r2SCAN+rVV10 shifted to the HSE06 gap predicts that C6H16In2N2Se5 (C2/c, monoclinic) has a refractive index along the b axis at 589 nm of 2.07, an index of refraction at 589 nm along a principal axis tilted 6° from a of 2.07 and a principal refractive index at 589 nm (axis nearly normal to the ab plane) of 2.23.
r2SCAN+rVV10 shifted to the HSE06 gap predicts that Mg3Al2Se6 (R3, rhombohedral) has an ordinary index n_o at 589 nm (E ⊥ c) of 2.28 and a refractive index for 589 nm light polarised parallel to the c-axis of 2.29.